strontium metaniobate in C2/m, no. 12 by r2SCAN → C11 139 GPa, C12 76.8 GPa, C13 70.3 GPa, C22 237 GPa, C23 51.2 GPa, C33 129 GPa
Mg₄Rh₂AlSi in P6̄m2, no. 187 by r2SCAN → reflectivity (450 nm) 58 %, reflectivity (550 nm) 54 %, reflectivity (633 nm) 51 %, reflectivity (650 nm) 52 %
ScTi₄N₅ in C2/m, no. 12 by r2SCAN → E_f -2.0 eV atom⁻¹
NaBiS2 in R-3m by r2SCAN+rVV10 → Eb (hydrogenic donor) 6.0 meV, donor Bohr radius 34.6 angstrom, static dielectric constant for point-charge screening 36.7